| Compound | Symmetry | Method | E_f [eV per atom] |
|---|---|---|---|
| Er-Pd-Pb compound Er₂Pd₂Pb | P4/mbm, No. 127 | r²SCAN | -0.93 |
| MgNa₂SiS₄ | I-42m, No. 121 | r²SCAN | -1.29 |
| Zn₃Ag₂SiAs₄ | Pbca, No. 61 | r2SCAN+rVV10 | -0.01 |
| Y-Cu-Bi compound Y₅Cu₂Bi | I4/mcm, No. 140 | r²SCAN | -0.41 |